DFT results

NaZnAs (P4/nmm); r²SCAN; lattice thermal conductivity anisotropy ratio κ_max/κ_min at 300 K (BTE, r2SCAN) 1.82; lattice thermal conductivity along the least conductive direction at 300 K (BTE, r2SCAN) 1.71 W/(m K); average relative linewidth ⟨Γ/ω⟩ at 300 K from the r2SCAN phonon Boltzmann equation 2.7 %; lattice contribution to the thermal conductivity at 300 K, maximized over direction (Boltzmann equation, r2SCAN functional) 3.10 W/(m K); Λ_50 at 300 K (phonon BTE, r2SCAN) 8.0 nm; isotropic average of the lattice thermal conductivity tensor at 300 K without isotopic disorder (phonon Boltzmann equation, r2SCAN meta-GGA) 2.65 W/(m K)